{"formula": "CoPbNaH6", "sg": "#216", "xc": "HSE06", "unit cell volume [Å³]": 374.2, "number of formula units Z": 4, "volume per atom [Å³]": 10.39}
{"formula": "IrNiCo2Sc4", "sg": "#166", "xc": "r²SCAN", "unit cell volume (hexagonal axes, 24 atoms) [Å³]": 383.8}
{"formula": "Sn2Ge2SeSTe2", "sg": "#6", "xc": "rev-vdW-DF2", "unit cell volume (8 atoms) [Å³]": 221.3, "volume per atom [Å³]": 27.66}
{"formula": "Zr2Si3C5", "sg": "R3m", "xc": "PET-MAD-S 1.6 (machine-learned potential)", "unit cell volume (hexagonal axes) [Å³]": 382.5, "number of atoms in the cell": 30}
{"formula": "PtBa3S5", "sg": "#193", "xc": "r2SCAN+rVV10", "unit cell volume (18 atoms) [Å³]": 458.5, "volume per atom [Å³]": 25.47}
{"formula": "Sn5RhCa", "sg": "#123", "xc": "PBEsol", "unit cell volume [Å³]": 165.7, "number of atoms in the cell": 7, "volume per atom [Å³]": 23.68}
{"formula": "PdScB", "sg": "#47", "xc": "r²SCAN", "unit cell volume (24 atoms) [Å³]": 320.9, "volume per atom [Å³]": 13.37}
{"formula": "Sn2GeSiO8", "sg": "#65", "xc": "r²SCAN", "unit cell volume [Å³]": 246.0, "number of atoms in the cell": 24, "volume per atom [Å³]": 10.25}
{"formula": "Mo5Ti3", "sg": "#229", "xc": "PET-OMat-S (machine-learned potential)", "unit cell volume (16 atoms) [Å³]": 251.9}
{"formula": "CuIrTi4", "sg": "#123", "xc": "SevenNet-l3i5 (machine-learned potential)", "unit cell volume (6 atoms) [Å³]": 94.37}
{"formula": "CuPt-ordered Ga2PAs", "sg": "R3m", "xc": "r²SCAN", "unit cell volume (hexagonal axes, 12 atoms) [Å³]": 257.4}
{"formula": "OsLi2Na2O6", "sg": "#162", "xc": "r²SCAN", "unit cell volume (11 atoms) [Å³]": 116.5, "volume per atom [Å³]": 10.59}
{"formula": "Sn3La4", "sg": "#148", "xc": "PET-OMAD-S (machine-learned potential)", "remark": "doubtful: it relaxed to a cell whose proportions differ from the given one's by over 8%", "unit cell volume (hexagonal axes) [Å³]": 1296, "number of atoms in the cell": 42}
{"formula": "GaAlIn2Lu2N6", "sg": "#6", "xc": "MACE-MPA-0+D3(BJ) (machine-learned potential)", "unit cell volume [Å³]": 136.4, "number of atoms in the cell": 12}
{"formula": "SnCd3Pb2S6", "sg": "#156", "xc": "r²SCAN", "unit cell volume [Å³]": 274.7, "number of formula units Z": 1}
{"formula": "VTaN2", "sg": "#174", "xc": "PET-OMat-S (machine-learned potential)", "unit cell volume (12 atoms) [Å³]": 125.3}
{"formula": "NaK4Cl5", "sg": "#166", "xc": "PBE", "unit cell volume (hexagonal axes, 30 atoms) [Å³]": 913.2}
{"formula": "Co3Ni2Rh", "sg": "#123", "xc": "r2SCAN+rVV10", "unit cell volume (6 atoms) [Å³]": 67.68, "volume per atom [Å³]": 11.28}
{"formula": "GaInN2", "sg": "#8", "xc": "PBEsol", "unit cell volume (24 atoms) [Å³]": 320.0}
{"formula": "ZnAu5Sb", "sg": "#123", "xc": "r²SCAN", "unit cell volume [Å³]": 134.8, "number of formula units Z": 1, "volume per atom [Å³]": 19.26}
{"formula": "PdMgCl5", "sg": "#2", "xc": "r2SCAN+rVV10", "unit cell volume [Å³]": 316.1, "number of formula units Z": 2}
{"formula": "ZrSi2N4", "sg": "#6", "xc": "GFN1-xTB (tight binding)", "unit cell volume [Å³]": 176.6, "number of atoms in the cell": 14, "volume per atom [Å³]": 12.62}
{"formula": "AlHgMg", "sg": "#164", "xc": "r²SCAN", "unit cell volume [Å³]": 122.5, "number of atoms in the cell": 6}
{"formula": "GaAlCu2O4", "sg": "#164", "xc": "PBEsol", "unit cell volume (8 atoms) [Å³]": 83.47}